We ran r2SCAN on Zn2SiO4 (zinc silicate) (space group I-42d) and found that its stiffness matrix element C11 is 186 GPa, its stiffness matrix element C12 is 130 GPa, its stiffness matrix element C13 is 130 GPa, its stiffness matrix element C33 is 192 GPa, its stiffness matrix element C44 is 71.9 GPa and its stiffness matrix element C66 is 51.3 GPa. We ran r²SCAN+rVV10 on Cmcm NiB(110)/P21/c HfO2(111) (remark: this method failed a lab check: work of separation) and found that its ideal work of separation (W_sep) is 1.35 J/m2. We ran r2SCAN on AgPd5P2 (space group Immm) and found that its interband ε2 at 3 eV is 8.5 and its interband ε2 at 5 eV is 6.3. We ran r2SCAN on MgNiAl3 (space group P21/m) and found that its heat of formation is -0.3 eV per atom. When KClF6 (space group R-3) is calculated with r²SCAN shifted to the HSE06 gap, the no(589 nm) is 1.87 and the refractive index along the c axis at 589 nm is 1.89. We ran r²SCAN shifted to the HSE06 gap on K2BaCr2O8 (space group R-3m) and found that its photon energy hν at the 1 per micron onset of direct absorption is 4.57 eV, its computed optical absorption onset relative to Eg is 0.18 eV, its photon energy hν at the 10 per micron onset of direct absorption is 4.60 eV, its coefficient of direct absorption for 589 nm light is 0.00 per μm and its η_max of an ideal 0.5 μm thick solar cell (direct transitions only) is 0.0 %. When Mo2N (dimolybdenum nitride) (space group P63/mmc) is calculated with HSE12s+SOC, the mean density of states in a window of roughly ±0.2 eV centred on EF is 0.519 states/eV per atom. When KSi2P3 (space group C2/c) (structure from r2SCAN relaxation) is calculated with G0W0@r²SCAN, the computed min. direct gap is 2.08 eV. We ran HSE06 on electrons as charge carriers in ErTlS2 (space group R-3m) and found that its maximum S²σ/τ at 300 K is 13 ×10¹⁰ W/(m K² s), its maximum S²σ/τ at 600 K is 36 ×10¹⁰ W/(m K² s) and its maximum S²σ/τ at 900 K is 64 ×10¹⁰ W/(m K² s). Experiment gives AlP (F-43m) a linear thermal expansion coefficient of 4.5 10⁻⁶/K (300 K). When zinc-blende aluminum phosphide is calculated with r2SCAN, the orientation-averaged linear expansion coefficient α(300 K) is 3.5 ×10⁻⁶ K⁻¹, the mean coefficient of linear thermal expansion from 300 to 1000 K is 4.5 ×10⁻⁶ K⁻¹, the coefficient of thermal expansion at 300 K in the full quasiharmonic approximation is 3.5 ×10⁻⁶ K⁻¹, the average Gruneisen parameter at 300 K is 0.56, the thermal pressure slope αV·KT at 300 K is 0.92 MPa/K and the ΔVZP/V_static is 0.49 % of volume. We ran SevenNet-0 (machine-learned potential) on ZnMgSi2P4O16 (space group C2/m) and found that its heat of formation is -2.3 eV per atom. We ran r²SCAN + spin-orbit coupling on holes in SnAg2SrSe4 (space group I222) (remark: The undoped crystal's own electrons and holes change the coefficient by 10 μV/K or more up to 10¹⁸ per cm³ at 300 K, up to 10¹⁹ at 600 K and up to 10¹⁹ at 900 K, and the second set's often at heavier doping and lower temperature too. Those values hang on the gap, and on giving electrons and holes the same relaxation time. r2SCAN usually makes a gap too narrow. HSE06 gives these bands a gap of 0.62 eV) and found that its absolute Seebeck coefficient S(T = 900 K) at doping level N = 1e+18 cm⁻³ is 23 uV/K, its absolute Seebeck coefficient S(T = 900 K) at doping level N = 1e+19 cm⁻³ is 134 uV/K and its absolute Seebeck coefficient S(T = 900 K) at doping level N = 1e+20 cm⁻³ is 144 uV/K. When AgCuCa3 (space group Pmc21) is calculated with r²SCAN+rVV10, the magnetic moment per atom is 0.0 μB/atom. When CdZnPbO4 (space group P2/m) is calculated with HSE06, the computed direct gap Eg,dir is 1.393 eV and the median ħω of optical transitions is 7.606 eV. We ran r²SCAN+rVV10 on Na2Li2SrBi2 (space group R-3m) and found that its main component Vzz of the EFG tensor at Na is -0.41 ×10²¹ V/m², its electric field gradient asymmetry η at the sodium nucleus is 0.00, its absolute value of eQV_zz/h at the sodium nucleus is 1.03 MHz, its maximum sodium nuclear quadrupole resonance (NQR) frequency is 0.514 MHz, its main component Vzz of the EFG tensor at Li is 0.20 ×10²¹ V/m² and its electric field gradient asymmetry η at the lithium nucleus is 0.00. We ran r2SCAN on Sn3Au8Ba3 (space group C2/m) and found that its volume is 25 Å^3/atom.